AuCo2Ge4 (R-3m, no. 166) was studied in r²SCAN, where its DOS(E_F) (with SOC) equals 0.42 per eV per atom.
Sn2CuPd4Sr (R-3m, no. 166) was studied in r²SCAN, where its DOS(E_F) (with SOC) equals 0.47 per eV per atom.
HfRhSi2 (Pnma) was studied in r²SCAN, where its DOS(E_F) (with SOC) equals 0.41 per eV per atom and its SOC-corrected cohesive energy equals 5.94 eV/atom.
Within r²SCAN, FeNi15Sb4 (P4/mmm) is found to have a DOS(E_F) (with SOC) of 0.88 per eV per atom.
Within r²SCAN, Al2PtIrMn2Ti2 (P-4m2, no. 115) is found to have a DOS(E_F) (with SOC) of 0.38 per eV per atom and a SOC-corrected cohesive energy of 5.04 eV/atom.
Within r2SCAN+rVV10, PdY2Te (Cmcm, no. 63) is found to have a DOS(E_F) (with SOC) of 0.71 per eV per atom.
BiInAu2 (Pm, no. 6) was studied in r²SCAN, where its DOS(E_F) (with SOC) equals 0.38 per eV per atom.
NbHfSc2O (P4/mmm, no. 123) was studied in r²SCAN, where its DOS(E_F) (with SOC) equals 0.63 per eV per atom and its SOC-corrected cohesive energy equals 5.81 eV/atom.